DFT results

Task: estimate the DFT (r2SCAN) result for CdGaPS in R3m.
Answer: net moment per formula unit 0.00 μB

Q: What does r²SCAN+rVV10 give for RbNbS2 in P63/mmc?
A: The total magnetic moment is 0.00 μB per formula unit.